First-principles data

crystal & symmetry & case & theory & remark & result \\
\hline
MnPt6Sn & P4/mmm & - & r²SCAN + SOC & - & magnetic anisotropy energy density 2.40 MJ/m³; magnetic anisotropy energy (MAE) 1.9 meV per magnetic atom; μ₀H_a 13 T; magnetic hardness parameter 3.71; theoretical (BH)_max 44 kJ/m³; spin magnetisation 0.47 T \\
TaCoCuAl & F-43m & - & MACE-MPA-0 (machine-learned potential) & - & wavenumber of the lowest-lying optical phonon at the Brillouin zone centre (negative if imaginary) 123.4 1/cm \\
Sr3AgIn & Cmcm & - & GAM & - & electronic density of states near the Fermi level (within about 0.2 eV) 0.928 states/eV per atom \\
Mo$_{2}$AgYO$_{8}$ & C2/m & - & DFT-r2SCAN & - & theoretical band gap 2.57 eV \\
BaHo2PdO5 & P4/mbm & evaluated at temperature T = 300 K & DFT-r2SCAN & - & lattice thermal conductivity (k$_{L}$) 3.2 W/mK; lattice contribution to thermal conductivity in the isotopically pure limit 3.2 W/mK; lattice thermal conductivity κ$_{L}$ for 100 nm grains 2.6 W/mK; phonon thermal diffusivity 1.2 mm²/s; volumetric heat capacity at constant volume 2.53 MJ/(m³ K); heat-capacity-weighted anharmonic phonon linewidth as a percentage of frequency 3.2 \\
ordered GeS$_{0.5}$Te$_{0.5}$ & Pmn2$_{1}$ & - & r²SCAN+rVV10 & without LO-TO splitting & maximum zone-center phonon frequency (no LO-TO splitting) 312 1/cm \\
Bi4Si3O12 & I-43d & - & DFT-r2SCAN & - & Pugh ratio (K/G) 1.17; longitudinal acoustic velocity 4.55 km s⁻¹; speed of sound (transverse waves) 2.87 km s⁻¹; average speed of sound 3.16 km s⁻¹; Debye temp. 387 K; minimal lattice thermal conductivity (k$_{min}$) 0.97 W/mK \\
Zn$_{3}$MgNa$_{2}$KRbP$_{4}$ & Cm & - & r²SCAN50 & - & theoretical band gap 3.53 eV \\